Computed values

With r2SCAN, we obtain for Ag₅KCl₆ (space group C2/m) an enthalpy of formation of -0.9 eV atom⁻¹. With MACE-MPA-0 (machine-learned potential), we obtain for Pt₅PdTa₄ (space group Amm2) an enthalpy of formation of -0.6 eV atom⁻¹.